HSE06+D3(BJ) run on triclinic ordered TiS₂Br₁.₅Cl₀.₅ (space group #1) finished: cell volume (10 atoms) = 222.5 Å³
RPBE run on rock-salt sodium chloride finished: cell volume = 198.9 Å³, number of atoms in the cell = 8, volume per atom = 24.86 Å³
r²SCAN+rVV10 run on orthorhombic BiPS₄ (bismuth thiophosphate) (space group #73) finished: cell volume = 2290 Å³, number of atoms in the cell = 96
r2SCAN run on tetragonal SrCa₄Sn₁₅ (space group #123) finished: cell volume = 538.8 Å³, number of formula units Z = 1, volume per atom = 26.94 Å³
r²SCAN+U+rVV10 run on monoclinic Tl₃CrBrCl₄ (space group #15) finished: cell volume (36 atoms) = 987.8 Å³, volume per atom = 27.44 Å³
PBEsol run on orthorhombic VS (vanadium monosulfide) (space group #62) finished: cell volume (8 atoms) = 104.1 Å³
PBEsol run on tetragonal PdFeOTe (space group #129) finished: cell volume (8 atoms) = 124.1 Å³, volume per atom = 15.52 Å³
r²SCAN+rVV10 run on orthorhombic Rb₂Ag₂SeS (space group #38) finished: cell volume = 357.7 Å³, number of formula units Z = 2